| Compound | Space group | Case | Functional | Average nearest-neighbor outward relaxation at the defect site [Å] | Maximum host-atom displacement [Å] |
|---|---|---|---|---|---|
| Bi₄SeS₂ | R3̄m | neutral S_{Se} defect, 28-atom supercell | r2SCAN+D3(BJ) | -0.046 | 0.072 |